TaNbO5 (Pmm2) / DFT-r2SCAN / unit cell volume (Z = 2) 195.1 Å³ / volume per atom 13.93 Å³
In8Te3Se3S2 (P3m1) / PET-OMAD-S+D3(BJ) (machine-learned potential) / conventional cell volume 459.1 Å³ / number of atoms in the cell 16 / volume per atom 28.69 Å³
SrAg2Pt (Cmcm) / DFT (LDA) / cell volume V 329.8 Å³ / number of formula units Z 4
SrZnAs2 (P2_1/m) / r2SCAN+rVV10 / unit-cell volume 367.4 Å³ / number of formula units Z 4 / volume per atom 22.96 Å³
La2AgSbS5 (Cmc2_1) / DFT-r2SCAN / unit cell volume 843.5 Å³ / number of formula units Z 4 / volume per atom 23.43 Å³
SrPtSi2Ge (I4mm) / DFT-PBEsol / unit cell volume 188.7 Å³ / number of atoms in the cell 10 / volume per atom 18.87 Å³
TiCoP (Pnma) / DFT-PBEsol / volume of the conventional unit cell (12 atoms) 141.8 Å³
SrRuIrAs2 (I-4m2) / rev-vdW-DF2 / conventional cell volume (10 atoms) 200.0 Å³
Fe2NiGaN (P4/mmm) / DFT-r2SCAN / cell volume V 54.45 Å³ / number of atoms in the cell 5
Ba3Ti2S6 (I4/mmm) / DFT-r2SCAN / unit cell volume (Z = 2) 568.4 Å³
anatase-type tin(IV) oxide / PET-OMat-S (machine-learned potential) / volume of the conventional unit cell (Z = 4) 170.4 Å³
Mg5ZrTa3 (Imm2) / DFT-r2SCAN / unit-cell volume (Z = 2) 369.5 Å³
K7Li4Ca4Au4 (I4/mmm) / DFT-r2SCAN / cell volume (Z = 2) 1495 Å³ / volume per atom 39.33 Å³
Lu9Al3SO2 (P-3m1) / DFT-PBEsol / unit cell volume (15 atoms) 304.5 Å³
Ta2Se5 (C2/c) / DFT-PBEsol / volume of the conventional unit cell 650.7 Å³ / number of atoms in the cell 28
YZrPt (P4/nmm) / PET-OMat-S (machine-learned potential) / unit-cell volume 146.6 Å³ / number of atoms in the cell 6
PbCdSTe (R3m) / DFT-PBE / unit cell volume (hexagonal axes) 332.1 Å³ / number of atoms in the cell 12
La3Pt3In2Ga (Amm2) / DFT-r2SCAN / unit cell volume (Z = 2) 419.0 Å³
Co3Cu (I4/mmm) / r2SCAN+rVV10 / unit-cell volume (8 atoms) 87.26 Å³ / volume per atom 10.91 Å³
SrYMgIn (P4mm) / DFT-r2SCAN / unit-cell volume 122.5 Å³ / number of formula units Z 1 / volume per atom 30.62 Å³
V4C2AsS (P-6m2) / DFT-r2SCAN / cell volume (8 atoms) 91.84 Å³ / volume per atom 11.48 Å³
Ba2Ac2S5 (Cmce) / r2SCAN+rVV10 / cell volume 1029 Å³ / number of formula units Z 4 / volume per atom 28.59 Å³
UV2 (Fd-3m) / DFT-HSE06 / unit cell volume (24 atoms) 376.9 Å³
Sc2AgIn3 (Pmm2) / DFT-r2SCAN / unit cell volume (Z = 1) 131.1 Å³
SrAg2Si2 (I4/mmm) / DFT-r2SCAN / volume of the conventional unit cell 202.0 Å³ / number of formula units Z 2 / volume per atom 20.20 Å³
Sn4Se3S (Pm-3m) / DFT-r2SCAN / unit-cell volume 211.5 Å³ / number of atoms in the cell 8
InAl3P4 (P-43m) / DFT-PBEsol / unit-cell volume 172.5 Å³ / number of formula units Z 1 / volume per atom 21.57 Å³
Tl2PdI4Br2 (P2_1/c) / r2SCAN+rVV10 / unit-cell volume 616.0 Å³ / number of atoms in the cell 18
Ba3SiSe (Pm-3m) / DFT-PBEsol / unit cell volume (5 atoms) 219.4 Å³ / volume per atom 43.88 Å³
CeCo4B (P6/mmm) / DFT-PBE / volume of the unit cell 149.0 Å³ / number of formula units Z 2
Ta4W5 (I4/mmm) / r2SCAN+SOC / unit cell volume (18 atoms) 300.5 Å³
Li2Cu3F6 (C2/m) / DFT-PBEsol / unit cell volume 242.4 Å³ / number of formula units Z 2